formula & space group & functional & energy relative to the P42/mnm structure [meV/atom] \\
\hline
wurtzite HgTe & P6$_3$mc & Stillinger-Weber (force field) & -71.29 \\